Compound, Symmetry, Method, Remark, Result
MgFe2P2, I4/mmm, r²SCAN, -, "absorption cross section per particle volume (C_abs/V) for a small sphere immersed in water, 400 to 700 nm 15 μm²/μm³; absorption cross section per particle volume (C_abs/V) for a small sphere immersed in water, 700 to 1350 nm 5.7 μm²/μm³"
SbSeBr, Pnma, r²SCAN+rVV10, -, shortest Sb–Se distance 2.63 Å; shortest Sb–Br distance 2.96 Å
Au₃CuGe₄Y₂, "P4̄m2, no. 115", r²SCAN, -, Ge 4s electron count per atom (filled states) 1.5; normalized first moment of the occupied Ge 4s projected density of states about EF -8.96 eV; Ge 4p electron count per atom (filled states) 3.1; normalized first moment of the occupied Ge 4p projected density of states about EF -3.77 eV
Au₅Co₄In, "P4/mmm, no. 123", r²SCAN, doubtful: it relaxed to a cell whose proportions differ from the given one's by over 8%, lowest optical-branch frequency at the BZ center (negative for an imaginary mode) 17.61 cm⁻¹